First-principles data

K2TeSe3 (space group P2_1/c, monoclinic) | r2SCAN+rVV10 | volume of the conventional unit cell: 827.3 Å³ | number of atoms in the cell: 24